DFT results

In5AlP5Sb (Pmm2), +1% [100] uniaxial strain
functional: DFT-r2SCAN
longest Al–neighbour distance in the first coordination sphere: 2.437 angstrom
average lateral strain: -0.274 %